Simulation summary

We ran DFT-PBEsol on tetrairon nitride (space group Pm-3m, cubic) and found that its unit-cell volume is 50.21 Å³ and its number of formula units Z is 1.
We ran MACE-MPA-0+D3(BJ) (machine-learned potential) on Mg2Si2GeO8 (space group C2, monoclinic) and found that its cell volume is 247.0 Å³ and its number of formula units Z is 2.
We ran r²SCAN+rVV10 on Pb29O50 (space group C2/m, monoclinic) and found that its volume of the unit cell is 2607 Å³ and its number of formula units Z is 2.
We ran DFT-PBE on GeSi4 (space group C2, monoclinic) and found that its volume of the unit cell is 420.8 Å³, its number of formula units Z is 4 and its volume per atom is 21.04 Å³.
We ran DFT-PBEsol on YInOTe2 (space group P4/nmm) and found that its unit-cell volume is 254.6 Å³, its number of formula units Z is 2 and its volume per atom is 25.46 Å³.
We ran DFT (LDA) on In3GaN2As2 (space group Cm, monoclinic) and found that its unit cell volume is 309.5 Å³ and its number of atoms in the cell is 16.
When CdGeSeTe (space group P3m1, trigonal) is calculated with rVV10, the volume of the conventional unit cell is 248.5 Å³ and the number of formula units Z is 2.
When BaAu2 (space group Cmmm) is calculated with BLYP, the unit cell volume (6 atoms) is 188.3 Å³.
When Mn2Ni4GaSn (space group P4/mmm, tetragonal) is calculated with DFT-r2SCAN, the unit cell volume is 102.5 Å³ and the number of atoms in the cell is 8.
We ran DFT-PBEsol on Mg2ZrO4 (space group C2/m, monoclinic) and found that its conventional cell volume (Z = 2) is 179.9 Å³ and its volume per atom is 12.85 Å³.
We ran r²SCAN+rVV10 on La2AsP (space group R-3m, rhombohedral) and found that its unit cell volume (hexagonal axes) is 342.6 Å³ and its number of formula units Z is 3.
We ran MACE-MPA-0 (machine-learned potential) on NaLi3PtO4 (space group Cm, monoclinic) and found that its unit cell volume (Z = 2) is 216.7 Å³.
We ran r²SCAN+rVV10 on Y4PTeSe2 (space group P2/m) and found that its unit cell volume (8 atoms) is 198.6 Å³.
We ran PET-MAD-S 1.6 (machine-learned potential) on Pd2Au5AgHg (space group P1, triclinic) and found that its conventional cell volume (Z = 1) is 157.1 Å³.
When Ti2Ni (space group I4/mmm, tetragonal) is calculated with MS-B86bl, the volume of the conventional unit cell (Z = 2) is 87.34 Å³ and the volume per atom is 14.56 Å³.
When Mn2Co2RhSb (space group P4/nmm, tetragonal) is calculated with DFT-r2SCAN, the cell volume is 162.2 Å³ and the number of atoms in the cell is 12.
We ran DFT-r2SCAN on Sc3Al2GaN6 (space group Pmm2) and found that its volume of the unit cell (Z = 1) is 121.6 Å³.
We ran DFT (LDA) on Zr3Ti2Zn (space group P4/mmm, tetragonal) and found that its unit cell volume is 109.6 Å³, its number of formula units Z is 1 and its volume per atom is 18.27 Å³.
We ran BLYP+D3(BJ) on CdTe (space group P6222) and found that its unit cell volume is 181.8 Å³ and its number of formula units Z is 3.
We ran DFT-r2SCAN on BaCuSi (space group Pnma) and found that its volume of the conventional unit cell (12 atoms) is 317.0 Å³ and its volume per atom is 26.42 Å³.
We ran DFT-PBEsol on Ca2ReRh3 (space group R-3m, rhombohedral) and found that its unit cell volume (hexagonal axes) is 315.1 Å³, its number of formula units Z is 3 and its volume per atom is 17.51 Å³.
When ReNi4Pd2Zn (space group P-4m2, tetragonal) is calculated with DFT-PBEsol, the unit cell volume is 97.73 Å³ and the number of formula units Z is 1.
We ran SevenNet-0 (machine-learned potential) on Pb3HfF10 (space group Pmmm) and found that its unit-cell volume is 201.0 Å³ and its number of formula units Z is 1.
We ran r²SCAN+rVV10 on sodium zinc antimonide (space group P63/mmc, hexagonal) and found that its unit-cell volume (Z = 2) is 152.3 Å³.
We ran optB88-vdW on CdHg2ZnS4 (space group I-42m) and found that its unit cell volume (16 atoms) is 387.8 Å³.
When Sc2MgB6 (space group Cmmm) is calculated with DFT-r2SCAN, the unit-cell volume is 177.7 Å³ and the number of atoms in the cell is 18.
We ran r²SCAN+rVV10 on Pt2NiRu5 (space group I4/mmm, tetragonal) and found that its unit cell volume (Z = 2) is 215.9 Å³.
When LiMnAu2 (space group Fm-3m, cubic) is calculated with WC, the cell volume is 245.8 Å³, the number of atoms in the cell is 16 and the volume per atom is 15.36 Å³.
When DyY (space group P-6m2, hexagonal) is calculated with DFT (LDA), the volume of the conventional unit cell is 57.64 Å³ and the number of formula units Z is 1.
We ran BLYP+D3(BJ) on Sr4SiGeO8 (space group F222, orthorhombic) and found that its unit-cell volume (56 atoms) is 884.4 Å³.
We ran r²SCAN+rVV10 on Ti3Ta (space group Fm-3m, cubic) and found that its volume of the unit cell is 276.3 Å³ and its number of formula units Z is 4.
When InSe (space group P-3m1) is calculated with r²SCAN+rVV10, the cell volume (Z = 2) is 117.8 Å³.